Computed values

Mn₄WB₅ (I4₁/a, tetragonal); r²SCAN; formation enthalpy -0.40 eV per atom
Al₄ThLa₂ (Immm, orthorhombic); r²SCAN; formation enthalpy -0.44 eV per atom
BeGeF₄ (P2₁, monoclinic); r2SCAN+rVV10; formation enthalpy -2.84 eV per atom
Ca₂Cs₃Cl₇ (I4/mmm, tetragonal); r2SCAN+rVV10; formation enthalpy -2.63 eV per atom